Calculated properties

PtTaF6 [C2/m]; rev-vdW-DF2; unit cell volume (16 atoms): 243.3 Å³
WCl6 [R-3]; r²SCAN-L; unit cell volume (hexagonal axes): 568.9 Å³; number of formula units Z: 3
PbIn2F4 [I4/mmm, No. 139]; r²SCAN+rVV10; unit cell volume (14 atoms): 257.7 Å³
Mg2Hf3Cu [P4/mmm, No. 123]; MACE-MPA-0 (machine-learned potential); unit cell volume (Z = 1): 121.8 Å³